Calculated properties

[HSE06] orthorhombic Bi₂SnAu(100) surface [Pmmn], 3.9 Å thick (remark: doubtful): work function = 4.28 eV
[r2SCAN] AlB2-type CrB₂(0001) surface, top layer Cr, then 2 B: work function = 4.96 eV; vs measured: CrB2 (P6/mmm): work function = 3.1 eV (thermionic emission)
[r2SCAN] tetragonal Fe₅B₂P(101) surface [I4/mcm], top layer P, then Fe: work function = 4.86 eV
[r2SCAN] orthorhombic CoNdSi₂(131) surface [Cmcm], without spin polarization: work function = 3.79 eV
[r2SCAN] YNiIn [P-62m], (0001) surface, ending in Ni2In3 over Y3Ni: work function = 4.06 eV
[vdW-DF3-opt1] cubic InCaF₆(001) surface [Fm3̄m], 4.3 Å thick: work function = 9.38 eV
[r2SCAN] CsCl-type GdCd [Pm-3m], (211) surface: work function = 3.25 eV
[r2SCAN] orthorhombic NiCoB(011) surface [Fmmm]: work function = 4.66 eV
[r2SCAN] Ti2Mn4Al3 [P-3m1], (11-20) surface: work function = 4.24 eV
[r²SCAN+rVV10] SbPo2Te2 [R-3m], (11-26) surface: work function = 4.62 eV
[PBEsol] Sr2Au3Bi [P21/m], (101) surface: work function = 3.16 eV
[r2SCAN] rhombohedral Ir₃ScSi₇(101̄1) surface [R3̄c], top layer IrSi, then Sc: work function = 4.47 eV